At the HSE06 level, CrHP2O7·7H2O (P-1, No. 2) shows a largest absolute integrated magnetization in any Cr atomic sphere of 2.45 Bohr magnetons.

According to PBEsol, Bi2LuYO8 (C2, No. 5) has a mean atomic volume of 12.8 Å³ per atom.

According to r2SCAN, GaK2F5 (C2/m, No. 12) has a number of 2p electrons per fluorine atom in filled states of 5.7 and a fluorine 2p band centre (filled states only, valence band top at zero) of -1.09 eV.

At the r2SCAN+rVV10 level, Ga25K9As20 (P-43m, No. 215) shows a mass density of 4.81 g/cm^3, a decomposition energy (negative if stable) of 37 meV atom⁻¹ and a cohesive energy per atom of 3.12 eV atom⁻¹.

At the r2SCAN+SOC level, electrons in InSbS (Cm) (remark: The undoped crystal's own electrons and holes change the coefficient by 10 μV/K or more up to 10¹⁸ per cm³ at 900 K, and the second set's often at heavier doping and lower temperature too. Those values hang on the gap, and on giving electrons and holes the same relaxation time. r2SCAN usually makes a gap too narrow. HSE06 gives these bands a gap of 1.22 eV) shows a maximum power factor divided by relaxation time at 300 K of 8.4 ×10¹⁰ W/(m K² s), a maximum power factor divided by relaxation time at 600 K of 30 ×10¹⁰ W/(m K² s) and a maximum power factor divided by relaxation time at 900 K of 54 ×10¹⁰ W/(m K² s).

At the r2SCAN+rVV10 level, the WC(10-10)/LaP(100) interface (remark: this method failed a lab check: work of separation) shows a work of separation of 2.04 J/m².

According to r2SCAN+rVV10, the YAg(111)/CaMg2Sb2(10-11) interface (remark: this method failed a lab check: work of separation) has a work of separation of 1.27 J/m².

According to r2SCAN, Rh6Mg5Sc (Cmmm, No. 65) has a bulk elastic modulus of 131 GPa.

According to r2SCAN with HSE06's shift, Al0.53La0.47Ox glass (remark: a learned potential made the glass) has a calculated optical gap E_opt from Tauc extrapolation of 5.777 eV and a refractive index n at λ = 633 nm of 1.868.

At the r2SCAN level, Rh13Mn3 (Amm2, No. 38) shows an average atomic basin volume of manganese from Bader analysis of 10.2 Å^3 and an average atomic basin volume of rhodium from Bader analysis of 14.5 Å^3.

According to HSE06+SOC, holes in Al2SrGeO6 (C2/c, No. 15) has a Seebeck coefficient S at T = 600 K and doping concentration 1e+18 cm⁻³ of 691 μV K⁻¹, a Seebeck coefficient S at T = 600 K and doping concentration 1e+19 cm⁻³ of 493 μV K⁻¹, a Seebeck coefficient S at T = 600 K and doping concentration 1e+20 cm⁻³ of 299 μV K⁻¹ and a Seebeck coefficient S at T = 600 K and doping concentration 1e+21 cm⁻³ of 130 μV K⁻¹.

According to PBEsol, YSO (Cm, No. 8) has a bulk elastic modulus of 87 GPa.

At the r2SCAN+rVV10 level, Tl2ThPo3 (C2/m, No. 12) shows a mean atomic volume of 38.8 Å³ per atom.

According to r2SCAN, Ir2RuMg2Sc5 (P4/mbm, No. 127) has a calculated E_gap of 0.00 eV.

At the PBEsol level, TiYGe (P4/nmm, No. 129) shows an E_form of -0.76 eV atom⁻¹.

At the r2SCAN level, Ba2AlTaO6 (Fm-3m) shows a static relative permittivity of 24.3.

At the r2SCAN level, CdCa5O6 (C2/m, No. 12) shows a ratio of bulk to shear moduli (K/G) of 1.62, a longitudinal wave velocity of 7.29 km/s, a vt of 4.25 km/s, an average speed of sound of 4.71 km/s, a Debye temperature of 587 K and a minimum lattice thermal conductivity κ_min of 1.5 W/(m·K).

According to SevenNet-0 (machine-learned potential), Ba2SbTaO6 (C2/m, No. 12) has an E_form of -2.56 eV atom⁻¹.

According to r2SCAN+rVV10, Bi2Y4S9 (P-3c1, No. 165) has an in-plane (ab) electron effective mass of 1.7 m₀ and an effective electron mass in the c direction of 1.8 m₀.

According to r2SCAN+rVV10, VSe4 (C2/c, No. 15) has a first moment of the normalized phonon density of states of 171 cm^-1, a ΘD from the first moment of the phonon DOS of 328 K, a largest gap in the vibrational density of states (VDOS) of 77 cm^-1, a zero-point vibrational energy (ZPVE) of 31.8 meV atom⁻¹ and a specific heat at constant volume at 298 K of 0.316 kJ/(kg K).

According to r2SCAN shifted to the HSE06 gap, Na2PbSe2O8 (R-3m, No. 166) has an optical absorption edge at 1 μm⁻¹ (direct transitions only) of 5.73 eV, a calculated onset energy in excess of the band gap Eg of 0.72 eV, an optical absorption edge at 10 μm⁻¹ (direct transitions only) of 5.81 eV, a direct absorption coefficient at 589 nm of 0.00 per μm and a photovoltaic efficiency limit of a 0.5 μm film from direct optical transitions of 0.0 %.

According to HSE06, aluminum-site gold (next to 8 Al and 4 Ti) in HfGa2-type Al2Ti (1 in every 16 substituted) has a N(E) within ~0.4 eV of EF of 0.327 states/eV per atom.

According to r2SCAN+rVV10, C9H3N3 (P2_1, No. 4) has a calculated E_gap of 3.76 eV.

According to r2SCAN, AlNi3Hf2 (P6_3/mmc, No. 194) has a number of 5d electrons per hafnium atom in filled states of 3.1, a barycentre of the filled part of the Hf 5d band referenced to the Fermi energy of -2.66 eV, a number of 3d electrons per nickel atom in filled states of 8.8, a barycentre of the filled part of the Ni 3d band referenced to the Fermi energy of -2.44 eV, a number of 3p electrons per aluminum atom in filled states of 2.6 and a barycentre of the filled part of the Al 3p band referenced to the Fermi energy of -3.45 eV.

According to PBEsol, ordered In0.75Al0.25As (R3m, No. 160) (remark: without LO-TO splitting) has a highest Γ-point phonon frequency of 349 cm^-1.

According to r2SCAN, the (100) facet of AgLa3 (P4/mmm, No. 123) (terminated by half a layer of La, with LaAg beneath) has a surface energy of 0.87 J/m².

At the r2SCAN level, PtNiCo (P3_112, No. 151) shows a total magnetic moment per atom of 1.02 μB/atom.

At the r2SCAN level, ThCr2Si2-type Ni2SmAs2 shows a nearest-neighbour bond length d(Ni–As) of 2.34 angstrom and a nearest-neighbour bond length d(Sm–As) of 3.15 angstrom.

According to r2SCAN+SOC, electrons in KC3O4N3 (C2/m, No. 12) (remark: The undoped crystal's own electrons and holes change the coefficient by 10 μV/K or more up to 10¹⁸ per cm³ at 900 K, and the second set's often at heavier doping and lower temperature too. Those values hang on the gap, and on giving electrons and holes the same relaxation time. r2SCAN usually makes a gap too narrow. HSE06 gives these bands a gap of 1.61 eV) has a Seebeck coefficient S at T = 300 K and doping concentration 1e+18 cm⁻³ of -588 μV K⁻¹, a Seebeck coefficient S at T = 300 K and doping concentration 1e+19 cm⁻³ of -390 μV K⁻¹, a Seebeck coefficient S at T = 300 K and doping concentration 1e+20 cm⁻³ of -203 μV K⁻¹ and a Seebeck coefficient S at T = 300 K and doping concentration 1e+21 cm⁻³ of -67 μV K⁻¹.

According to r2SCAN+rVV10, AlBiK2Te4 (I-42m, No. 121) has a convex hull distance ΔE_hull of 60 meV atom⁻¹, a cohesive energy per atom of 3.05 eV atom⁻¹, a mass density of 4.97 g/cm^3 and a ΔHf (incl. SOC) of -0.755 eV atom⁻¹.

According to a thermal average over PBEsol's bands (fitted to HSE06's), AgRbCl4 (C2/c, No. 15) has an electron conductivity mass m*c from the HSE06 band structure of 7.034 m₀.

According to PBEsol, ordered HgS0.25Se0.75 (P-4m2, No. 115) (remark: without LO-TO splitting) has a highest Γ-point phonon frequency of 230 cm^-1.